Na2UTe3 (space group C2/m, #12) by r²SCAN+rVV10 => m(U) 2.23 Bohr magnetons